Computed values

crystal; space group; case; method; remark; result
trigonal In4Ga2As3Sb3; P3m1; -; r²SCAN; -; wavenumber of the lowest-lying optical phonon at the Brillouin zone centre (negative if imaginary) 25.82 cm-1
triclinic C10H24Cu2N4O8; P-1; 2 GPa; r2SCAN+D3(BJ); not the ground state; wavenumber of the lowest-lying optical phonon at the Brillouin zone centre (negative if imaginary) 71.28 cm-1
tetragonal ordered Cs0.5Rb0.5CdP; P4mm; (001) plane strained biaxially by +0.8%; PBEsol0+SOC; -; wavenumber of the lowest-lying optical phonon at the Brillouin zone centre (negative if imaginary) 63.50 cm-1
monoclinic BaNi2Ga2; C2/m; -; GGA-PBEsol; -; wavenumber of the lowest-lying optical phonon at the Brillouin zone centre (negative if imaginary) 32.05 cm-1
orthorhombic ScGa2N3; Imm2; lattice fixed to that of ScIn2N3; r²SCAN; -; "wavenumber of the lowest-lying optical phonon at the Brillouin zone centre (negative if imaginary) 137.5 cm-1; average electronic part of the relative permittivity 6.701; orientationally averaged refractive index in the long-wavelength limit 2.589"
VRu2Si; Fm-3m; at 7.5 GPa; LDA; not the ground state; wavenumber of the lowest-lying optical phonon at the Brillouin zone centre (negative if imaginary) 241.8 cm-1
monoclinic WSnPtS6; Cm; -; r2SCAN+rVV10; -; wavenumber of the lowest-lying optical phonon at the Brillouin zone centre (negative if imaginary) 52.82 cm-1
tetragonal Cs2CaCdP2; P-4m2; -; PET-OMAD-S (machine-learned potential); -; "wavenumber of the lowest-lying optical phonon at the Brillouin zone centre (negative if imaginary) 54.40 cm-1; isotropic average of the lattice thermal conductivity tensor at 300 K 1.263 W m⁻¹ K⁻¹; lattice thermal conductivity perpendicular to the c axis at 300 K 1.534 W m⁻¹ K⁻¹; lattice contribution to the c-axis thermal conductivity at 300 K 0.721 W m⁻¹ K⁻¹; average lattice thermal conductivity of the isotopically pure crystal at 300 K 1.269 W m⁻¹ K⁻¹"
orthorhombic Rb3CuI2; Immm; (001) plane strained biaxially by +0.5%; r²SCAN; -; wavenumber of the lowest-lying optical phonon at the Brillouin zone centre (negative if imaginary) 35.98 cm-1
trigonal Ga3PAsSb; P3m1; -; PET-MAD-S 1.6 (machine-learned potential); -; wavenumber of the lowest-lying optical phonon at the Brillouin zone centre (negative if imaginary) 37.13 cm-1
cubic Rb2NaCaF6; Fm-3m; 12 GPa; PET-OMAD-S (machine-learned potential); -; wavenumber of the lowest-lying optical phonon at the Brillouin zone centre (negative if imaginary) -104.8 cm-1
monoclinic Au3In2GaO6; C2/m; -; GGA-PBEsol; -; wavenumber of the lowest-lying optical phonon at the Brillouin zone centre (negative if imaginary) 49.40 cm-1